Formula & Space group & Theory & Result \\
\hline
CsCl-type TlCl & - & r2SCAN+rVV10 & shortest Tl–Cl distance 3.29 angstrom \\
Sr₃Ce₂ThBi₆ & C2/m & r2SCAN+rVV10 & shortest Ce–Bi distance 3.22 angstrom; shortest Th–Bi distance 3.23 angstrom; shortest Sr–Bi distance 3.39 angstrom \\
Ta₂W & Cmcm & r2SCAN & shortest Ta–W distance 2.74 angstrom \\
K₇Cu₃O₈ & P1̄ & r2SCAN & shortest Cu–O distance 1.81 angstrom; shortest K–O distance 2.48 angstrom \\